Calculated properties

Q: What does r2SCAN give for Cu15ZnAl4 intermetallic [P4/mmm]?
A: The shortest Cu–Al bond length is 2.56 Å, the minimum Cu–Cu interatomic distance is 2.56 Å and the shortest Cu–Zn bond length is 2.56 Å.

Task: estimate the r2SCAN result for ordered Ta0.75Nb0.25Mn2 [P3m1].
Answer: minimum Mn–Mn interatomic distance 2.42 Å, shortest Ta–Mn bond length 2.88 Å and shortest Nb–Mn bond length 2.89 Å

Q: What does r2SCAN give for Ta3V3Sb2 (tantalum vanadium antimonide) [R32]?
A: The shortest Ta–V bond length is 2.55 Å and the shortest V–Sb bond length is 2.81 Å.

Task: estimate the r²SCAN+rVV10 result for Ra3Ti2S7 (radium titanium sulfide) [I4/mmm].
Answer: shortest Ti–S bond length 2.41 Å and shortest Ra–S bond length 3.25 Å

Task: estimate the r2SCAN result for Au3ZnSb2 (gold zinc antimonide) [I4/mmm].
Answer: shortest Au–Zn bond length 2.64 Å and shortest Au–Sb bond length 2.70 Å

Task: estimate the r2SCAN result for RbBa2IrO4 [I4/mmm].
Answer: shortest Ir–O bond length 1.96 Å, shortest Rb–O bond length 2.58 Å and shortest Ba–O bond length 2.91 Å

Task: estimate the r²SCAN+U+rVV10 result for BaMnSn2Br8 (barium manganese tin bromide) [P-1].
Answer: shortest Mn–Br bond length 2.65 Å, shortest Sn–Br bond length 2.69 Å and shortest Ba–Br bond length 3.24 Å

Task: estimate the r2SCAN result for MgZrCu4 intermetallic [F-43m].
Answer: minimum Cu–Cu interatomic distance 2.47 Å, shortest Mg–Cu bond length 2.90 Å and shortest Zr–Cu bond length 2.90 Å

Q: What does r²SCAN+rVV10 give for K5CuAs2 [R-3m]?
A: The shortest Cu–As bond length is 2.30 Å, the shortest K–As bond length is 3.34 Å, the shortest K–Cu bond length is 3.35 Å and the minimum K–K interatomic distance is 3.51 Å.

Task: estimate the r2SCAN result for Mg6RhPd5 intermetallic [Cmmm].
Answer: shortest Mg–Rh bond length 2.69 Å and shortest Mg–Pd bond length 2.71 Å

Task: estimate the r2SCAN result for Ti6FeGa2 [P-62m].
Answer: shortest Ti–Fe bond length 2.40 Å and shortest Ti–Ga bond length 2.73 Å

Task: estimate the r2SCAN result for Sc3Rh4P4 (scandium rhodium phosphide) [Immm].
Answer: shortest Rh–P bond length 2.30 Å and shortest Sc–P bond length 2.78 Å

Q: What does r²SCAN+U give for Sr2LaMoO6 (strontium lanthanum molybdenum oxide) [P2_1/c]?
A: The shortest Mo–O bond length is 1.92 Å, the shortest La–O bond length is 2.35 Å and the shortest Sr–O bond length is 2.51 Å.

Q: What does r²SCAN+rVV10 give for InSn2Te3 (indium tin telluride) [Immm]?
A: The shortest In–Te bond length is 3.13 Å and the shortest Sn–Te bond length is 3.13 Å.

Q: What does r2SCAN give for monoclinic lithium cesium sulfate?
A: The shortest S–O bond length is 1.47 Å, the shortest Li–O bond length is 1.90 Å and the shortest Cs–O bond length is 3.08 Å.

Task: estimate the r2SCAN result for LaMoO5 (lanthanum molybdenum oxide) [P2_1/c].
Answer: minimum O–O interatomic distance 1.49 Å, shortest Mo–O bond length 1.74 Å and shortest La–O bond length 2.36 Å

Task: estimate the r2SCAN result for Ti2PdSn intermetallic [P4/mmm].
Answer: shortest Pd–Sn bond length 2.85 Å and minimum Ti–Ti interatomic distance 2.85 Å

Q: What does r2SCAN give for TlCu(SO4)2 [P-3]?
A: The shortest S–O bond length is 1.46 Å, the shortest Cu–O bond length is 1.98 Å and the shortest Tl–O bond length is 2.94 Å.

Task: estimate the r²SCAN+rVV10 result for Ba3Pt2 intermetallic [R-3m].
Answer: shortest Ba–Pt bond length 3.06 Å

Task: estimate the r²SCAN+U result for NiFeSnO4 (nickel iron tin oxide) [Imma].
Answer: shortest Fe–O bond length 1.98 Å, shortest Sn–O bond length 2.04 Å and shortest Ni–O bond length 2.08 Å

Task: estimate the r2SCAN result for HfTiAs (hafnium titanium arsenide) [I4/mmm].
Answer: minimum Ti–Ti interatomic distance 2.65 Å, shortest Ti–As bond length 2.68 Å and shortest Hf–As bond length 2.75 Å

Task: estimate the r2SCAN result for TiPd6Au5 intermetallic [Cmmm].
Answer: shortest Pd–Au bond length 2.72 Å and shortest Ti–Pd bond length 2.73 Å

Q: What does r2SCAN give for Ca2In5Bi intermetallic [Pbam]?
A: The shortest Ca–Bi bond length is 3.25 Å and the minimum In–In interatomic distance is 3.25 Å.

Task: estimate the r2SCAN result for La2PdGa2 intermetallic [C2/m].
Answer: minimum Ga–Ga interatomic distance 2.60 Å, shortest Pd–Ga bond length 2.62 Å and shortest La–Pd bond length 2.76 Å